Calculated properties

MACE-MPA-0 (machine-learned potential) run on Hf2VNbN4 (Pmm2) finished: unit-cell volume (Z = 1) = 86.69 Å³, volume per atom = 10.84 Å³
GFN1-xTB (tight binding) run on In3AlGa2N6 (P31m) finished: cell volume V (Z = 1) = 179.1 Å³, volume per atom = 14.92 Å³
DFT-r2SCAN run on Ga7P2Bi3Sb2 (R3m) finished: volume of the conventional unit cell (hexagonal axes, 42 atoms) = 1158 Å³
CHGNet 0.3.0+D3(BJ) (machine-learned potential) run on CaCl2 (Pnma) (remark: doubtful: it relaxed to a cell whose proportions differ from the given one's by over 8%) finished: cell volume V (12 atoms) = 337.1 Å³, volume per atom = 28.10 Å³
PET-OMat-S (machine-learned potential) run on Y2NbCu6 (P6/mmm) finished: volume of the unit cell (9 atoms) = 147.4 Å³
SevenNet-0 (machine-learned potential) run on Ba2PbF6 (Immm) finished: cell volume (18 atoms) = 353.8 Å³
DFT-PBEsol run on MgRh5P (P4/mmm) finished: conventional cell volume = 98.11 Å³, number of formula units Z = 1, volume per atom = 14.02 Å³
DFT-r2SCAN run on Sc2BiO (P4/nmm) finished: unit cell volume (Z = 2) = 149.9 Å³